Simulation summary

formula, space group, functional, result
AgCd6Sn, #123, GAM, conventional cell volume (Z = 1) 187.3 Å³
SrTiO3 (STO), #38, PBEsol, conventional cell volume 118.2 Å³; number of atoms in the cell 10